First-principles data

Au3 In3 N2 P2 (space group P4mm, #99) by PET-MAD-S 1.6 (machine-learned potential) → volume of the unit cell (10 atoms) 193.2 Å³, volume per atom 19.32 Å³
HfNbN2 (hafnium niobium nitride) (space group P-6m2, #187) by revPBE → unit-cell volume (Z = 1) 45.74 Å³